Computed values

MgNbPd6 (Fm-3m); DFT-r2SCAN; density: 10.36 g/cm³; energy above competing phases: 29 meV/atom; cohesive energy: 4.59 eV/atom; states at Fermi level: 0.23 per eV per atom